DFT results

## Li3N2 (#71)
r2SCAN results
minimum principal-axis plasma energy ħω_p,min: 2.81 eV
median-to-maximum ratio of the plasma frequencies along the three principal axes: 0.70
solar-weighted absorptance of a planar surface: 45 %
daylight transmittance at a film thickness of 10 nm: 90 %
plasmonic figure of merit −ε′/ε″ at 532 nm: 0.37
R at 532 nm: 33 %

## Cu2In9N8 (I-4m2)
r2SCAN results
minimum principal-axis plasma energy ħω_p,min: 0.71 eV
median-to-maximum ratio of the plasma frequencies along the three principal axes: 1
solar-weighted absorptance of a planar surface: 70 %
daylight transmittance at a film thickness of 200 nm: 0.00 %
plasmonic figure of merit −ε′/ε″ at 555 nm: 0.00
R at 555 nm: 29 %